When OsRuFe2P8 (C2/m) is calculated with HSE06, the volume of the conventional unit cell is 322.3 Å³, the number of formula units Z is 2 and the volume per atom is 13.43 Å³. We ran r2SCAN on CdNa2Se2 (P3m1) and found that its volume of the conventional unit cell is 125.8 Å³ and its number of atoms in the cell is 5. We ran r2SCAN on EuZrF7 (P21) and found that its volume of the conventional unit cell is 290.0 Å³ and its number of formula units Z is 2. We ran WC on BiSc2O2 (I4/mmm) and found that its volume of the conventional unit cell is 168.6 Å³, its number of formula units Z is 2 and its volume per atom is 16.86 Å³.